rock-salt rubidium iodide (space group Fm-3m, no. 225) | PBEsol | unit cell volume 389.1 Å³ | number of atoms in the cell 8 | volume per atom 48.63 Å³
hexagonal LiBaAs (space group P6₃/mmc, no. 194) | LDA | unit cell volume (Z = 2) 154.2 Å³
trigonal RbScGeCl₆ (space group P312, no. 149) | r2SCAN | unit cell volume (9 atoms) 283.9 Å³ | volume per atom 31.54 Å³
tetragonal LaYGa₂O₆ (space group I-42m, no. 121) | MACE-MPA-0 (machine-learned potential) | unit cell volume (20 atoms) 234.5 Å³